ZnAl7 (Fm-3m, #225) / PBEsol / magnetic moment 0.00 μB per formula unit